{"formula": "RuCu3", "sg": "Pmmm", "xc": "WC", "volume of the conventional unit cell (4 atoms) [Å³]": 48.55}
{"formula": "Ti2NbAl", "sg": "I4/mmm", "xc": "r2SCAN", "volume of the conventional unit cell (16 atoms) [Å³]": 268.0}
{"formula": "Zr4Co7Si6", "sg": "Im-3m", "xc": "r2SCAN", "volume of the conventional unit cell [Å³]": 455.6, "number of formula units Z": 2, "volume per atom [Å³]": 13.40}
{"formula": "BaPbTi2S6", "sg": "P4/mmm", "xc": "PBEsol", "volume of the conventional unit cell [Å³]": 212.0, "number of formula units Z": 1, "volume per atom [Å³]": 21.20}
{"formula": "indium monotelluride (InTe)", "sg": "Fm-3m", "xc": "r2SCAN+rVV10", "volume of the conventional unit cell [Å³]": 238.1, "number of atoms in the cell": 8}
{"formula": "NiTiSiO5", "sg": "P21/c", "xc": "r2SCAN+U", "volume of the conventional unit cell (32 atoms) [Å³]": 357.8}
{"formula": "Cs4CdAs2", "sg": "R-3m", "xc": "LDA", "volume of the conventional unit cell (hexagonal axes) [Å³]": 914.2, "number of atoms in the cell": 21, "volume per atom [Å³]": 43.53}
{"formula": "RbMgCuTe2", "sg": "I-4m2", "xc": "AM05", "volume of the conventional unit cell [Å³]": 296.8, "number of atoms in the cell": 10}